r2SCAN run on tetragonal Ba-Zn-Ga-Sn compound Ba₂Zn₃GaSn₄ in P-4m2, No. 115 finished: K0 = 50 GPa
r2SCAN run on cubic sodium palladium fluoride (Na₆PdF₈) in Fm-3m, No. 225 finished: formation energy = -2.65 eV/atom
r2SCAN run on Ti5WSn2 in I4/mmm finished: interband ε2 at 0.5 eV = 51, interband ε2 at 0.75 eV = 37, interband ε2 at 1 eV = 30, interband ε2 at 1.25 eV = 27, interband ε2 at 1.5 eV = 27, interband ε2 at 2 eV = 20
r2SCAN run on tetragonal zirconium titanium nickel silicide (ZrTiNi₂Si₂) in P-4m2, No. 115 (remark: doubtful) finished: conduction-band effective mass = 0.77 m0
r2SCAN run on tetragonal Ca-Mg-Zn-In compound CaMgZn₂In in I-4m2, No. 119 finished: volume per atom = 22.1 Å^3/atom
r2SCAN run on tetragonal lithium silver titanium sulfide (Li₂Ag₂TiS₄) in I-42m, No. 121 finished: mass-specific isochoric heat capacity at 298 K = 0.496 J/g·K
r²SCAN + spin-orbit coupling run on Fe6CoIr in Cmmm finished: total spin magnetisation (μ₀M_spin) = 2.31 T
r²SCAN+rVV10 run on orthorhombic cesium barium protactinium sulfide (CsBa₂PaS₅) in Immm, No. 71 finished: avg. Bader charge (Cs) = 0.83 e, avg. Bader charge (Ba) = 1.50 e, avg. Bader charge (Pa) = 2.33 e, avg. Bader charge (S) = -1.23 e